Calculated properties

1. NiW glass: r²SCAN (remark: a learned potential made the glass) vibrational contribution to the entropy at 300 K 4.11 k_B per atom, zero-point energy 31.2 meV/atom
2. Te-S-Sb glass (20 at.% S and 15 at.% Sb, balance Te): r2SCAN+rVV10 (remark: a learned potential made the glass) vibrational contribution to the entropy at 300 K 5.72 k_B per atom, zero-point energy 20.8 meV/atom
3. (Zr0.5Te0.5)O2 glass: r2SCAN+rVV10 (remark: a learned potential made the glass) vibrational contribution to the entropy at 300 K 2.57 k_B per atom, zero-point energy 65.2 meV/atom
4. As-S-Sb-Se glass (22 at.% S, 16 at.% Sb and 13 at.% Se, balance As): r2SCAN+rVV10 (remark: a learned potential made the glass) vibrational contribution to the entropy at 300 K 4.65 k_B per atom, zero-point energy 29.3 meV/atom
5. amorphous Zn68In32 oxide: r2SCAN+rVV10 (remark: a learned potential made the glass) vibrational contribution to the entropy at 300 K 2.83 k_B per atom, zero-point energy 57.6 meV/atom
6. Si-Ga-O glass (cation ratio Si:Ga = 76:24): r2SCAN+rVV10 (remark: a learned potential made the glass) vibrational contribution to the entropy at 300 K 1.85 k_B per atom, zero-point energy 97.8 meV/atom
7. Zr4N glass: r²SCAN (remark: a learned potential made the glass) vibrational contribution to the entropy at 300 K 3.76 k_B per atom, zero-point energy 38.9 meV/atom
8. amorphous Cu70Zr18Si12: r²SCAN (remark: a learned potential made the glass) vibrational contribution to the entropy at 300 K 4.04 k_B per atom, zero-point energy 32.1 meV/atom